Calculations on the (001) surface of Ba(BrO3)2 (space group C2/c) with HSE06, as a correction to r2SCAN (remark: about 0.9 eV less on a face of like energy) yield a surface electron affinity by HSE06 of 2.41 eV and a surface ionisation energy by HSE06 at the most stable face of 8.59 eV. Calculations on the (001) surface plane of lead(II) pyrophosphate (Pb₂P₂O₇) (space group P1̄, No. 2) with HSE06, as a correction to r2SCAN yield a surface electron affinity by HSE06 of 1.94 eV and a surface ionisation energy by HSE06 of 6.85 eV.